Computed values

| crystal | space group | theory | result |
|---|---|---|---|
| monoclinic Co₃O₂F₄ | P2₁/c | r²SCAN+U | elastic constant (C11) 165 GPa; elastic constant (C12) 122 GPa; elastic constant (C13) 107 GPa; elastic constant (C22) 176 GPa; elastic constant (C23) 118 GPa; elastic constant (C33) 241 GPa |
| triclinic Fe₃(O₂)₄(PO₄)₂ | P1̄ | r²SCAN+U+rVV10 | elastic constant (C24) 6.0 GPa; elastic constant (C25) -1.2 GPa; elastic constant (C26) 22.6 GPa; elastic constant (C34) 5.5 GPa; elastic constant (C35) 2.1 GPa; elastic constant (C36) 1.8 GPa |
| monoclinic Cu₂HgSiTe₂Se₂ | C2 | r²SCAN+rVV10 | elastic constant (C46) 0.0 GPa |
| orthorhombic MgTiZn₄ | Pmmm | r²SCAN | elastic constant (C11) 145 GPa; elastic constant (C12) 32.9 GPa; elastic constant (C13) 52.0 GPa; elastic constant (C22) 202 GPa; elastic constant (C23) 52.4 GPa; elastic constant (C33) 181 GPa |
| monoclinic La₆Ge₂AsTe₃ | C2/m | r²SCAN+rVV10 | elastic constant (C44) 62.9 GPa; elastic constant (C55) 30.7 GPa; elastic constant (C66) 25.3 GPa; elastic constant (C15) 17.6 GPa; elastic constant (C25) -9.2 GPa; elastic constant (C35) -7.3 GPa |
| AuIrS2 | R-3m | r²SCAN | elastic constant (C11) 180 GPa; elastic constant (C12) 72.9 GPa; elastic constant (C13) 97.2 GPa; elastic constant (C33) 336 GPa; elastic constant (C44) 20.7 GPa; elastic constant (C14) -3.1 GPa |
| Y3RhIr2Sn3 | P-62m | r²SCAN | elastic constant (C11) 201 GPa; elastic constant (C12) 80.9 GPa; elastic constant (C13) 104 GPa; elastic constant (C33) 145 GPa; elastic constant (C44) 64.3 GPa |
| tetragonal SrY₂Ir₂ | I4/mmm | r²SCAN | elastic constant (C11) 108 GPa; elastic constant (C12) 59.6 GPa; elastic constant (C13) 65.9 GPa; elastic constant (C33) 156 GPa; elastic constant (C44) 19.8 GPa; elastic constant (C66) 44.8 GPa |